| crystal | space group | functional | acoustic phonon contribution to electron resistivity (to the nearest 5%) [%] | electron transport relaxation time τ_e [fs] | electron mobility μ_e along the most favorable axis, from full electron–phonon matrix elements [cm²/(V s)] | magnitude of the Seebeck coefficient at an electron concentration of 10¹⁸ cm⁻³ in that model [uV/K] | m*_DOS (electrons, HSE06 bands) [m_0] | electron mobility perpendicular to the c axis in a tetragonal, trigonal or hexagonal crystal [cm²/(V s)] |
|---|---|---|---|---|---|---|---|---|
| trigonal barium zinc oxide BaZnO2 | No. 152 | PBEsol, with HSE06's band energies | 5 | 15 | 72 | 330 | 0.39 | 61 |